First-principles data

We ran r2SCAN+U on HoCrTeO6 (P-31c) and found that its electron occupation of the 5d subshell per holmium atom is 1.1, its barycentre of the filled part of the Ho 5d band referenced to the valence band edge E$_{v}$ is -3.88 eV, its electron occupation of the 3d subshell per chromium atom is 4.1, its barycentre of the filled part of the Cr 3d band referenced to the valence band edge E$_{v}$ is -1.96 eV, its electron occupation of the 5s subshell per tellurium atom is 0.7 and its barycentre of the filled part of the Te 5s band referenced to the valence band edge E$_{v}$ is -9.97 eV.
When Zr$_{4}$Au$_{3}$In (P4/mmm) is calculated with r²SCAN, the electron occupation of the 4d subshell per zirconium atom is 3.1, the band center ε_4d − E$_{F}$ of occupied Zr states is -1.96 eV, the electron occupation of the 5d subshell per gold atom is 9.5, the band center ε_5d − E$_{F}$ of occupied Au states is -5.06 eV, the electron occupation of the 5s subshell per indium atom is 1.2 and the band center ε_5s − E$_{F}$ of occupied In states is -6.08 eV.
When NiRh3Ga (Cmcm) is calculated with r²SCAN, the electron occupation of the 4p subshell per gallium atom is 2.2 and the band center ε_4p − E$_{F}$ of occupied Ga states is -4.06 eV.
We ran r²SCAN on La4CO2S (P2/m) and found that its electron occupation of the 2p subshell per oxygen atom is 4.8, its band center ε_2p − E$_{F}$ of occupied O states is -4.54 eV, its electron occupation of the 3p subshell per sulfur atom is 4.4 and its band center ε_3p − E$_{F}$ of occupied S states is -4.52 eV.
We ran r²SCAN on RbEuBeF6 (P21/m) and found that its electron occupation of the 4p subshell per rubidium atom is 5.9, its barycentre of the filled part of the Rb 4p band referenced to the valence band edge E$_{v}$ is -7.59 eV, its electron occupation of the 5d subshell per europium atom is 1.0, its barycentre of the filled part of the Eu 5d band referenced to the valence band edge E$_{v}$ is -3.24 eV, its electron occupation of the 4f subshell per europium atom is 6.1 and its barycentre of the filled part of the Eu 4f band referenced to the valence band edge E$_{v}$ is -0.48 eV.
We ran r2SCAN+U+rVV10 on CsSrVBr6 (P312) and found that its electron occupation of the 5p subshell per cesium atom is 6.0, its barycentre of the filled part of the Cs 5p band referenced to the valence band edge E$_{v}$ is -6.89 eV, its electron occupation of the 3d subshell per vanadium atom is 3.4, its barycentre of the filled part of the V 3d band referenced to the valence band edge E$_{v}$ is -1.57 eV, its electron occupation of the 4p subshell per bromine atom is 5.6 and its barycentre of the filled part of the Br 4p band referenced to the valence band edge E$_{v}$ is -1.56 eV.
We ran r²SCAN on TlAc$_{2}$InO$_{6}$ (P2$_{1}$/c) and found that its electron occupation of the 2p subshell per oxygen atom is 4.8 and its barycentre of the filled part of the O 2p band referenced to the valence band edge E$_{v}$ is -1.65 eV.
We ran r²SCAN on ErIrGe$_{2}$ (Immm) and found that its electron occupation of the 4p subshell per germanium atom is 2.8 and its band center ε_4p − E$_{F}$ of occupied Ge states is -3.62 eV.
We ran r²SCAN on ScZrPdIn (P4mm) and found that its electron occupation of the 5s subshell per indium atom is 1.1, its band center ε_5s − E$_{F}$ of occupied In states is -6.00 eV, its electron occupation of the 5p subshell per indium atom is 2.4 and its band center ε_5p − E$_{F}$ of occupied In states is -2.63 eV.
When Ti$_{4}$VAu$_{3}$ (P4/mmm) is calculated with r²SCAN, the electron occupation of the 3d subshell per titanium atom is 2.9, the band center ε_3d − E$_{F}$ of occupied Ti states is -1.54 eV, the electron occupation of the 3d subshell per vanadium atom is 4.0, the band center ε_3d − E$_{F}$ of occupied V states is -1.23 eV, the electron occupation of the 5d subshell per gold atom is 9.6 and the band center ε_5d − E$_{F}$ of occupied Au states is -5.23 eV.
When C$_{16}$H$_{18}$Au$_{2}$Cl$_{2}$S$_{2}$ (P2$_{1}$/c) is calculated with r2SCAN+rVV10, the electron occupation of the 5d subshell per gold atom is 9.6, the barycentre of the filled part of the Au 5d band referenced to the valence band edge E$_{v}$ is -2.04 eV, the electron occupation of the 2p subshell per carbon atom is 3.1, the electron occupation of the 1s subshell per hydrogen atom is 0.7, the barycentre of the filled part of the H 1s band referenced to the valence band edge E$_{v}$ is -5.21 eV and the electron occupation of the 3p subshell per sulfur atom is 4.0.
When Ni$_{2}$GaSe$_{3}$ (Cc) is calculated with r²SCAN, the electron occupation of the 3d subshell per nickel atom is 8.7, the band center ε_3d − E$_{F}$ of occupied Ni states is -2.27 eV, the electron occupation of the 4s subshell per gallium atom is 1.1, the band center ε_4s − E$_{F}$ of occupied Ga states is -7.95 eV, the electron occupation of the 4p subshell per gallium atom is 1.7 and the electron occupation of the 4p subshell per selenium atom is 4.6.
When C$_{10}$H$_{9}$BrClNO$_{2}$ (P2$_{1}$) is calculated with r2SCAN+rVV10, the electron occupation of the 2p subshell per carbon atom is 2.7, the barycentre of the filled part of the C 2p band referenced to the valence band edge E$_{v}$ is -4.75 eV, the electron occupation of the 1s subshell per hydrogen atom is 0.7, the barycentre of the filled part of the H 1s band referenced to the valence band edge E$_{v}$ is -5.59 eV, the electron occupation of the 2p subshell per oxygen atom is 4.6 and the barycentre of the filled part of the O 2p band referenced to the valence band edge E$_{v}$ is -3.43 eV.
We ran r2SCAN+U on hexagonal YFeO$_{3}$ (P6$_{3}$cm) and found that its electron occupation of the 4d subshell per yttrium atom is 1.2, its barycentre of the filled part of the Y 4d band referenced to the valence band edge E$_{v}$ is -3.01 eV, its electron occupation of the 3d subshell per iron atom is 5.7, its barycentre of the filled part of the Fe 3d band referenced to the valence band edge E$_{v}$ is -5.87 eV, its electron occupation of the 2p subshell per oxygen atom is 5.1 and its barycentre of the filled part of the O 2p band referenced to the valence band edge E$_{v}$ is -2.56 eV.
When Li$_{2}$FeSiO$_{4}$ (Pnma) is calculated with r2SCAN+U, the electron occupation of the 3d subshell per iron atom is 6.2, the barycentre of the filled part of the Fe 3d band referenced to the valence band edge E$_{v}$ is -3.28 eV, the electron occupation of the 3p subshell per silicon atom is 0.9, the barycentre of the filled part of the Si 3p band referenced to the valence band edge E$_{v}$ is -5.49 eV, the electron occupation of the 2p subshell per oxygen atom is 5.3 and the barycentre of the filled part of the O 2p band referenced to the valence band edge E$_{v}$ is -3.93 eV.
When Ba$_{12}$RhPd$_{6}$ (R-3) is calculated with r²SCAN, the electron occupation of the 5p subshell per barium atom is 6.0, the band center ε_5p − E$_{F}$ of occupied Ba states is -14.10 eV, the electron occupation of the 4d subshell per rhodium atom is 9.1, the band center ε_4d − E$_{F}$ of occupied Rh states is -1.87 eV, the electron occupation of the 4d subshell per palladium atom is 9.7 and the band center ε_4d − E$_{F}$ of occupied Pd states is -2.65 eV.